- (0 1 0) Cu2CdGeTe4 surface in Pmn2_1: r²SCAN (remark: on (010), next to Cu) Ea(CH4* dissociation, r2SCAN) 2.34 eV, activation barrier Ea for dissociative adsorption of CH4(g) calculated with the r2SCAN functional 2.27 eV, r2SCAN transition-state energy for CH4 dissociation 2.27 eV